Calculated properties

Compound & Symmetry & Theory & Result \\
\hline
LiZn$_6$AlO$_8$ & Pmn2$_1$, orthorhombic & r2SCAN+rVV10 & conventional cell volume (32 atoms) 360.0 Å³ \\
CsAlO$_2$ & Fd$\bar{3}$m, cubic & r²SCAN & conventional cell volume 538.2 Å³; number of atoms in the cell 32 \\